{"compound": "iron(III) selenate", "space_group": "P21/c", "method": "Boltzmann equation in r2SCAN+U", "share of the lattice thermal conductivity that is tunnelling between modes at 300 K by the Boltzmann equation in r2SCAN+U [%]": 45.00, "mean width of the phonons, as a share of their frequency, in r2SCAN+U at 300 K [%]": 3.6}
{"compound": "La2NiTiO6", "space_group": "P21/c", "method": "Boltzmann equation in r2SCAN+U", "share of the lattice thermal conductivity that is tunnelling between modes at 300 K by the Boltzmann equation in r2SCAN+U [%]": 10.61, "mean width of the phonons, as a share of their frequency, at 300 K by the Boltzmann equation in r2SCAN+U [%]": 2.92}
{"compound": "La4MgMo2O12", "space_group": "P-1", "method": "Boltzmann equation in r2SCAN+U", "share of the lattice thermal conductivity that is tunnelling between modes at 300 K by the Boltzmann equation in r2SCAN+U [%]": 18.06, "mean width of the phonons, as a share of their frequency, at 300 K by the Boltzmann equation in r2SCAN+U [%]": 4.01}